crystal; symmetry; functional; result
pyrite-type OsTe2; -; PBEsol; "volume of the unit cell (12 atoms) 261.4 Å³; volume per atom 21.79 Å³"
Cd3Sn; Pm-3m; r2SCAN; unit cell volume (Z = 1) 93.52 Å³